{"formula": "Br2Cl4HfRb2", "sg": "No. 139", "xc": "DFT (r2SCAN)", "total (electronic + ionic) dielectric constant": 8.0}
{"formula": "Im-3m Li(100) on P-3m1 Ge2As2Te5(0001)", "xc": "r2SCAN+rVV10", "minimum interfacial distance [Å]": 2.55, "dipole potential step across the interface [eV]": -1.34}
{"formula": "BaBr8MoTl2", "sg": "No. 10", "xc": "r2SCAN+U+rVV10", "cell volume per atom [Å3/atom]": 33.9}
{"formula": "AlLiNiPt2Sn2Zr3", "sg": "No. 44", "xc": "DFT (PBEsol)", "shear modulus [GPa]": 73, "modulus of elasticity in tension [GPa]": 186}
{"formula": "Ir3Mg on amorphous SiO2", "xc": "DFT (r2SCAN)", "remark": "a learned potential made the glass", "WF_eff [eV]": 3.95, "vacuum work function of the separated metal slab [eV]": 3.62, "work of separation W_sep without relaxation [J/m^2]": 1.27}
{"formula": "Al8Bi3Sr14", "sg": "No. 148", "xc": "DFT (r2SCAN)", "dNN(Al–Al) [Å]": 2.66, "Sr–Al nearest-neighbor distance [Å]": 3.28, "Sr–Bi nearest-neighbor distance [Å]": 3.42}
{"formula": "BaBe2H6", "sg": "C2/c", "xc": "DFT (r2SCAN)", "electron effective mass along a direction 4° from [100] [m0]": 0.30, "electron effective mass at 4° from c* [m0]": 0.62, "me* along b [m0]": 1.4}
{"formula": "HfMg3Pt2", "sg": "No. 26", "xc": "DFT (r2SCAN)", "optical dielectric constant (real part, 633 nm)": -7.5, "imaginary relative permittivity (2nk) at 633 nm": 19}
{"formula": "Ag3PSe4", "sg": "No. 31", "case": "Ti_P, 1 in 4", "xc": "TM", "remark": "doubtful: it includes the strain energy of another functional's geometry", "substitutional energy [eV]": -2.15}
{"formula": "Ca2CoNPt", "sg": "No. 123", "xc": "DFT (r2SCAN)", "remark": "metallic, and in good metals electrons carry most of the heat", "B/G": 1.86, "longitudinal elastic wave velocity (vl) [km/s]": 4.86, "transverse elastic wave velocity vt [km/s]": 2.72, "vm [km/s]": 3.03, "θ_Debye [K]": 347, "amorphous limit of the lattice thermal conductivity [W/m·K]": 0.85}
{"formula": "ordered Sn3AsTe1.5Se0.5", "sg": "No. 12", "xc": "r2SCAN+rVV10", "Fermi-level density of states g(EF) in the presence of SOC [per eV per atom]": 0.43}
{"formula": "Ca3IrN3", "sg": "Cmcm", "xc": "DFT (r2SCAN)", "reflectivity for light of wavelength 450 nm [%]": 23, "reflectivity for light of wavelength 550 nm [%]": 16, "reflectivity for light of wavelength 633 nm [%]": 22, "reflectivity for light of wavelength 650 nm [%]": 24}
{"formula": "Si36.9Mg3.6O23.8N35.7 glass", "xc": "r2SCAN+rVV10", "remark": "a learned potential made the glass", "⟨Z*⟩ of Mg [e]": 2.12, "⟨Z*⟩ of N [e]": -2.25, "⟨Z*⟩ of O [e]": -1.92, "⟨Z*⟩ of Si [e]": 3.21}
{"formula": "Ca5N4Pu", "sg": "No. 12", "xc": "DFT (r2SCAN)", "spacing between the uppermost valence band and the next one of like spin [eV]": 0.03}
{"formula": "fcc Cu(111)/cubic GaP(111)B interface", "xc": "r2SCAN+rVV10 with HSE06 band edges", "remark": "this method failed a lab check: a barrier's change between two metals on one substrate", "Ec − EF at the interface [eV]": 1.33, "EF − Ev at the interface [eV]": 0.884, "expt.": "Cu on GaP: Schottky barrier for electrons = 1.2 eV (300 K, n-type; average where reported values spread)"}
{"formula": "B2BaO6Rh", "sg": "No. 148", "xc": "DFT (r2SCAN)", "u_rms of O along c at 298 K [Å]": 0.117, "O RMS displacement ⊥ c at 298 K [Å]": 0.089}
{"formula": "C4H12ORe", "sg": "No. 15", "xc": "r2SCAN+rVV10", "C11 [GPa]": 21.2, "C12 [GPa]": 6.9, "C13 [GPa]": 5.6, "C22 [GPa]": 20.7, "C23 [GPa]": 7.8, "C33 [GPa]": 21.3}
{"formula": "F4MgSr", "sg": "No. 63", "xc": "r2SCAN shifted to the HSE06 gap", "photon energy hν at the 1 per micron onset of direct absorption [eV]": 8.96, "computed blueshift of the absorption onset from the bandgap [eV]": 0.27, "photon energy hν at the 10 per micron onset of direct absorption [eV]": 9.49, "direct contribution to the absorption coefficient at 589 nm [per μm]": 0.00, "maximum theoretical PV efficiency for a 0.5-micrometer-thick absorber (direct absorption only) [%]": 0.0}
{"formula": "Ba2HfSe4", "sg": "No. 139", "case": "+1.5% biaxial strain in the (001) plane", "xc": "PBEsol+D3(BJ)", "lowest zone-center optical phonon frequency (negative if imaginary) [cm^-1]": -35.07}
{"formula": "largely disordered Mo3Y on a-HfO2, interfacial oxygen 7 nm⁻²", "xc": "DFT (r2SCAN)", "remark": "a learned potential made the glass", "vacuum work function of the separated metal slab [eV]": 3.510}
{"formula": "Ccce AuSn4(001) on Fddd BaAu2P4(011)", "xc": "r2SCAN+rVV10", "minimum interfacial distance [Å]": 2.56, "dipole potential step across the interface [eV]": -0.517}
{"formula": "YO(NO3)", "sg": "Pcca", "xc": "r2SCAN+rVV10", "Vzz at the Y nucleus [×10²¹ V/m²]": 6.50, "(Vxx − Vyy)/Vzz at the Y site": 0.71, "Vzz at the N nucleus [×10²¹ V/m²]": 1.11, "(Vxx − Vyy)/Vzz at the N site": 0.32, "magnitude of the N quadrupole coupling constant [MHz]": 0.549, "highest NQR transition frequency for N [MHz]": 0.456}
{"formula": "Cu4Na3S4", "sg": "No. 55", "xc": "DFT (r2SCAN)", "Cu–S nearest-neighbor distance [Å]": 2.25, "Na–S nearest-neighbor distance [Å]": 2.85}
{"formula": "Ge2S2SeSn", "sg": "No. 156", "xc": "DFT (PBEsol)", "lowest zone-center optical phonon frequency (negative if imaginary) [cm^-1]": 59.11}
{"formula": "Al2ErGe2", "sg": "No. 164", "xc": "DFT (r2SCAN)", "formation energy [eV per atom]": -0.47}
{"formula": "FeLaSc2", "sg": "No. 123", "xc": "DFT (r2SCAN)", "net magnetization [T]": 0.074, "spin polarization at EF [%]": -31}
{"formula": "α-FeSi2 on Si(111), with In segregated at the interface", "xc": "DFT (r2SCAN)", "interfacial energy γ [J/m^2]": 1.44}
{"formula": "CaCoF4", "sg": "No. 88", "xc": "r2SCAN+U", "remark": "elastically unstable", "C11 [GPa]": 126, "C12 [GPa]": 66.4, "C13 [GPa]": 34.4, "C33 [GPa]": 115, "C44 [GPa]": 17.4, "C66 [GPa]": -54.9}
{"formula": "γ''-NbNi3", "xc": "DFT (r2SCAN)", "ρ [g/cm3]": 9.264, "mean nearest-neighbour distance [Å]": 2.550, "a-axis length [Å]": 3.606, "cell parameter along the c axis [Å]": 7.417, "average of the 12 shortest interatomic distances from the Nb site [Å]": 2.574, "expt.": "a = 3.624, c = 7.406 Å (γ'' (body-centred tetragonal))"}
{"formula": "Ge3Ni2O8", "sg": "No. 12", "case": "at 300 K", "xc": "r2SCAN+U", "median mean free path of heat-carrying phonons [nm]": 100, "median group velocity of heat-carrying phonons [km/s]": 3.9, "median heat-carrier lifetime [ps]": 23}
{"formula": "Ca2Ge3Ni", "sg": "No. 69", "xc": "DFT (r2SCAN)", "formation energy [eV per atom]": -0.62}
{"formula": "Ga4Mn2O9", "sg": "No. 15", "xc": "r2SCAN+U", "net magnetic moment μ [μB per atom]": 0.00}